First-principles data

CuLi₃O₂ (space group Ibam, no. 72) (ion: Li, by: vacancy, directions: 3) was studied in rev-vdW-DF2 (on a learned potential's structures, which DFT didn't relax again where its forces were small, with any size correction from that potential's own relaxations), where its migration barrier Em for 3D Li diffusion by the vacancy mechanism equals 0.44 eV.